{"compound": "Bi2Ni4Ti3Sb2", "space_group": "I-42m", "method": "r²SCAN", "energy above hull [meV/atom]": 0.0, "cohesive energy [eV/atom]": 4.33, "density [g/cm³]": 8.29, "formation energy with spin-orbit coupling [eV/atom]": -0.456}